Compound & Symmetry & System & Functional & Remark & Result \\
\hline
Li2Cu2TiTe4 & C2/m & - & r2SCAN+rVV10 & - & average volume per atom 22.3 A^3/atom \\
Sc$_{3}$Rh$_{4}$Ga & R$\bar{3}$m, No. 166 & $\mathrm{Cu_{Rh}}$ (8-fold site), 1-in-16 replacement & MS1 & doubtful: it includes the strain energy of another functional's geometry & substitutional energy 1.78 eV \\
KH & Fm$\bar{3}$m, No. 225 & - & r2SCAN's bands fitted to HSE06's (with spin-orbit coupling) & - & energy gap E$_{g}$ of the band structure used, at the HSE06+SOC level 4.50 eV \\
InAl$_{2}$GaBAs$_{5}$ & Cm, No. 8 & (001)-plane biaxial strain: +1% & MACE-MPA-0 (machine-learned potential) & without LO-TO splitting & highest Γ-point phonon frequency 434 cm-1 \\